Computed values

| Compound | Symmetry | Method | Volume of the conventional unit cell (Z = 6) [Å³] |
|---|---|---|---|
| Ge5C2F2 | P-1 | r2SCAN+rVV10 | 937.4 |